With DFT (r2SCAN), we obtain for AsLa₂P₄Sc₃ [Imm2, no. 44] a volume of the conventional unit cell of 458.8 Å³, a number of formula units Z of 2 and a volume per atom of 22.94 Å³.

Calculations on MgNd [Pm3̄m, no. 221] with DFT (r2SCAN) yield a volume of the conventional unit cell of 59.10 Å³ and a number of formula units Z of 1.

With hybrid DFT (HSE06), we obtain for AsO₆PbPt [P312, no. 149] a volume of the conventional unit cell of 110.5 Å³ and a number of formula units Z of 1.

Calculations on Ga4Al2PSb3As2 [P1] with DFT (PBEsol) yield a volume of the conventional unit cell (Z = 1) of 301.7 Å³ and a volume per atom of 25.14 Å³.

With DFT (r2SCAN), we obtain for Ag₇Al₂ [P3̄m1, no. 164] a volume of the conventional unit cell of 151.0 Å³, a number of atoms in the cell of 9 and a volume per atom of 16.78 Å³.

With DFT (r2SCAN), we obtain for IrTi₂V₂ [I4/mmm, no. 139] a volume of the conventional unit cell (10 atoms) of 146.1 Å³.

Calculations on S₃SnSr₂ [C2/c, no. 15] with WC yield a volume of the conventional unit cell of 629.4 Å³ and a number of atoms in the cell of 24.

With DFT (r2SCAN), we obtain for CGaScY₂ [P4/mmm, no. 123] a volume of the conventional unit cell of 105.8 Å³ and a number of formula units Z of 1.

With DFT (PBE), we obtain for Ba3C [P63/mcm] a volume of the conventional unit cell (8 atoms) of 386.5 Å³ and a volume per atom of 48.32 Å³.

With DFT (PBEsol), we obtain for Cu₂HfSe₄Zn [I4̄, no. 82] a volume of the conventional unit cell (16 atoms) of 357.8 Å³.

Calculations on P₂ScTi [I4₁/amd, no. 141] with DFT (PBEsol) yield a volume of the conventional unit cell of 262.1 Å³ and a number of atoms in the cell of 16.

Calculations on Se₉Ta₇Te₄ [R3, no. 146] with r²SCAN+rVV10 yield a volume of the conventional unit cell (hexagonal axes, 120 atoms) of 2734 Å³.